DFT results

When GaIn3P2Sb2 (Pm, monoclinic) is calculated with r²SCAN+rVV10, the formation energy from the elements is -0.20 eV atom⁻¹.